DFT results

YSn3 (No. 63) by DFT (r2SCAN) => bandwidth of hyperbolic dispersion 0.00 eV, average interband dielectric loss factor ε″ over the 800–2500 nm band 46